DFT results

- SiAsH in P3m1: rev-vdW-DF2 E$_{form}$ 0.01 eV/atom